Computed values

At the r2SCAN+rVV10 level, MnWSiS6 in P1 shows a volume per atom of 18 Å3/atom.
At the PET-MAD-S 1.6 (machine-learned potential) level, CoGe2 in Cmce (+3% biaxial strain in the (100) plane) shows a volume per atom of 15 Å3/atom.
At the DFT-r2SCAN level, WNbVC₃ in I4mm, No. 107 ([100] axis strained uniaxially by +0.5%) shows a volume per atom of 10 Å3/atom.
According to DFT-r2SCAN, IrSc₃Ge₃ in Cmcm, No. 63 has a volume per atom of 18 Å3/atom.